Simulation summary

When Nb2Ru3Cd (P-3m1) is calculated with r²SCAN, the unit cell volume is 94.74 Å³ and the number of atoms in the cell is 6.

When SnO₂ (Pbca, orthorhombic) is calculated with HSEsol, the unit cell volume is 295.4 Å³, the number of atoms in the cell is 24 and the volume per atom is 12.31 Å³.

When RbAlSiS₄ (I4̄, tetragonal) is calculated with r²SCAN, the cell volume V is 383.3 Å³ and the number of formula units Z is 2.

We ran PET-OMAD-S (machine-learned potential) on LiI (P6₃mc, hexagonal) and found that its cell volume V is 127.1 Å³ and its number of atoms in the cell is 4.

We ran GGA-PBE on MnIr3C (R3m) and found that its cell volume V (hexagonal axes) is 193.7 Å³ and its number of atoms in the cell is 15.

We ran GGA-PBEsol on Pb3CdSeSTe2 (P1) and found that its unit-cell volume (24 atoms) is 684.4 Å³.

When LaCu₂ (P6/mmm, hexagonal) is calculated with GGA-PBEsol, the unit cell volume is 59.37 Å³ and the number of formula units Z is 1.

We ran r²SCAN on CdGa₄As₄S (Cm, monoclinic) and found that its cell volume is 465.0 Å³ and its number of formula units Z is 2.

We ran GGA-PBEsol on BeCd₄Se₃Te₂ (Imm2, orthorhombic) and found that its unit cell volume is 560.5 Å³ and its number of formula units Z is 2.

We ran RPBE on CeSi (Pnma, orthorhombic) and found that its cell volume V (Z = 4) is 191.8 Å³.

We ran HSE on Ca₄BiTe₂Br (I4/mmm, tetragonal) and found that its volume of the conventional unit cell is 518.9 Å³, its number of formula units Z is 2 and its volume per atom is 32.43 Å³.

When TaGe (F-43m) is calculated with PET-OMAD-S (machine-learned potential), the unit cell volume is 192.5 Å³ and the number of formula units Z is 4.

We ran r²SCAN+rVV10 on Cs₉Sc₂₀S₃₂ (P3̄m1, trigonal) and found that its unit cell volume is 1498 Å³, its number of formula units Z is 1 and its volume per atom is 24.56 Å³.

When Cs₂Li₂TiTe₄ (P2, monoclinic) is calculated with PET-MAD-S 1.6 (machine-learned potential), the volume of the unit cell (Z = 1) is 330.9 Å³.

We ran r²SCAN+rVV10 on Ag₃SbS₃ (P6₃, hexagonal) and found that its volume of the unit cell (Z = 2) is 329.1 Å³.

We ran r²SCAN+U on Sr₂LaFe₃O₉ (P3̄m1, trigonal) and found that its unit cell volume is 174.5 Å³ and its number of atoms in the cell is 15.

We ran PBEsol+D3 on ZnAlAsSe (R3m, rhombohedral) and found that its unit cell volume (hexagonal axes, 12 atoms) is 264.8 Å³ and its volume per atom is 22.07 Å³.

When Ag₃Cu₃Al₂ (Pmm2, orthorhombic) is calculated with PET-OMat-S (machine-learned potential), the conventional cell volume is 118.7 Å³ and the number of formula units Z is 1.

We ran EAM (force field) on CoNiPd₂ (P2/m, monoclinic) and found that its cell volume V (Z = 1) is 52.81 Å³ and its volume per atom is 13.20 Å³.

We ran HSE on η-AuSn₄ (Ccce, orthorhombic) and found that its volume of the unit cell (20 atoms) is 507.3 Å³ and its volume per atom is 25.36 Å³.

When Ru₃P₂ (P3̄m1, trigonal) is calculated with GGA-PBEsol, the cell volume V (5 atoms) is 67.58 Å³ and the volume per atom is 13.52 Å³.

We ran vdW-DF2 on skutterudite IrAs₃ and found that its unit cell volume (32 atoms) is 699.2 Å³.

We ran DFT-LDA on ordered Ba₀.₅Sr₀.₅MoO₄ (Pm, monoclinic) and found that its cell volume (12 atoms) is 180.1 Å³ and its volume per atom is 15.01 Å³.

When Sr₂Ga₃Si₄ (C2/m, monoclinic) is calculated with r²SCAN, the unit cell volume is 816.1 Å³ and the number of formula units Z is 4.